Simulation summary

According to DFT (r2SCAN), Cd2OS (Cm) has an isochoric molar heat capacity at 50 K of 32.0 J/(mol K), an isochoric molar heat capacity at 100 K of 54.0 J/(mol K), an isochoric molar heat capacity at 200 K of 79.6 J/(mol K), an isochoric molar heat capacity at 298 K of 89.2 J/(mol K), an isochoric molar heat capacity at 600 K of 96.8 J/(mol K) and an isochoric molar heat capacity at 1000 K of 98.8 J/(mol K). According to DFT (r2SCAN), Ba2Zn3In4Ge (P-4m2) has an E_above_hull of 54 meV/atom, a cohesive energy of 2.60 eV/atom, a density of states at the Fermi level of 0.33 per eV per atom, a bare linear specific-heat coefficient γb of 7.8 mJ/(mol K²) and a density of 6.46 g cm⁻³. At the PBEsol+DMFT level, Ni2SnSb (Pbcm) shows a coefficient of the T-linear term in the electronic heat capacity of 6.580 mJ/(mol K²). At the DFT (r2SCAN) level, Fe2AlB2 (Cmmm) shows a constant-pressure heat capacity at 300 K of 91.5 J/(mol K), a specific heat (300 K) of 0.571 J/g·K and a molar electronic heat capacity Ce of 0.5 J/(mol K). According to r2SCAN+rVV10, AlPS4 (I222) has an isochoric molar heat capacity at 50 K of 34.2 J/(mol K), an isochoric molar heat capacity at 100 K of 63.6 J/(mol K), an isochoric molar heat capacity at 200 K of 102.6 J/(mol K), an isochoric molar heat capacity at 298 K of 122.4 J/(mol K), an isochoric molar heat capacity at 600 K of 141.6 J/(mol K) and an isochoric molar heat capacity at 1000 K of 146.4 J/(mol K). According to DFT (r2SCAN), Y2Ag2Zn (P4/mbm) has an E_above_hull of 120 meV/atom, a cohesive energy of 3.33 eV/atom, a density of states at the Fermi level of 0.93 per eV per atom, a bare linear specific-heat coefficient γb of 11.00 mJ/(mol K²) and a density of 6.66 g cm⁻³. According to a learned potential, harmonic, at constant volume, without any electrons' part, on a structure that the potential relaxed and DFT didn't, Ag8InAl6MoF32 (P-1) has a harmonic phonon heat capacity at 298 K calculated with a machine-learned potential of 979 J/(mol K). At the DFT (r2SCAN) level, the PdSn2 phase shows a reaction volume change ΔV/V0 (elements → compound) of -6.52 %, a formation energy relative to the pure elements of -121.41 kJ/mol, an energy above the convex hull of competing phases of -7.08 kJ/mol, a Young modulus of 89.100 GPa, a bulk modulus of 92.7 GPa and a polycrystalline shear modulus of 33.2 GPa. At the PET-OMAD-S (machine-learned potential) level, Ba2GaNbO6 (Fm-3m) shows a minimum optical phonon frequency ω_min at the Γ point (imaginary modes negative) of 122.2 cm-1, an average linear CTE at 300 K of 10.33 10⁻⁶/K, a Grüneisen parameter at 300 K of 1.867, a heat capacity at 300 K under constant pressure of 209.5 J/(mol K) and an entropy at 298.15 K of 227.3 J/(mol K). According to PET-OMAD-S (machine-learned potential), defect chalcopyrite ZnIn2Te4 has an average linear CTE at 300 K of 7.884 10⁻⁶/K, a Grüneisen parameter at 300 K of 0.554, a heat capacity at 300 K under constant pressure of 170.38 J/(mol K) and an entropy at 298.15 K of 317.94 J/(mol K). At the DFT (r2SCAN) level, Y2Pt4Ga3Ge (P-4m2) shows an E_above_hull of 18 meV/atom, a cohesive energy of 5.36 eV/atom, a density of states at the Fermi level of 0.29 per eV per atom, a bare linear specific-heat coefficient γb of 6.8 mJ/(mol K²), a density of 11.29 g cm⁻³ and a ΔEf with SOC of -1.004 eV/atom. According to r2SCAN+U, MnGaMoO6 (P42nm) has an isochoric molar heat capacity at 50 K of 11.7 J/(mol K), an isochoric molar heat capacity at 100 K of 49.5 J/(mol K), an isochoric molar heat capacity at 200 K of 120.6 J/(mol K), an isochoric molar heat capacity at 298 K of 162.0 J/(mol K), an isochoric molar heat capacity at 600 K of 205.2 J/(mol K) and an isochoric molar heat capacity at 1000 K of 216.9 J/(mol K).